First-principles data

Crystal	Space group	System	Theory	Remark	Result
ZrSiO4	I41/amd	Cl migration by the vacancy mechanism, zircon-type, on O's site, paired with a vacancy of O, charge +3	DFT-HSE06	-	migration barrier (in all three dimensions) 3.37 eV; top of the highest hop in which the guest moves 3.30 eV
hafnium(IV) oxide	-	Si hopping between interstitial positions, polar orthorhombic, net charge 0	RPA+ on r²SCAN's orbitals	this method missed its lab check	migration barrier (along [0 0 1]) 1.45 eV
aluminum(III) oxide	R-3c	Mn hopping between interstitial positions, corundum, triply positive, unpaired electrons: 2	DFT-HSE06	If the spin changes on the way, to 4 unpaired electrons, the barrier in r2SCAN could be as low as 2.45 eV; In HSE06 the form with 4 unpaired electrons is 0.11 eV lower, and its own barrier is 2.27 eV	migration barrier (in all three dimensions) 3.58 eV
germanium	Fd-3m	B hopping between interstitial positions, diamond-cubic, singly positive	DFT-HSE06	-	migration barrier (in all three dimensions) 0.58 eV
carborundum	-	Pd hopping between interstitial positions, 3C, net charge 0	DFT-HSE06	this method missed its lab check	migration barrier (in all three dimensions) 1.94 eV
titanium(IV) oxide	P4_2/mnm	Mg hopping between interstitial positions, rutile, doubly positive	DFT-r2SCAN	-	migration barrier (along [0 0 1]) 0.38 eV; upper bound on the migration barrier (in all three dimensions) 0.79 eV
lanthanum aluminium oxide	R-3c	S hopping between interstitial positions, rhombohedral, doubly positive	DFT-r2SCAN	-	migration barrier (along [1 2 -1]) 1.75 eV; upper bound on the migration barrier (in all three dimensions) 1.79 eV
BaO8P2Ta	C2/m	Ba hopping between interstitial positions, ion charge: 2, path: the easiest	r²SCAN on a learned potential's paths	-	migration barrier 1.93 eV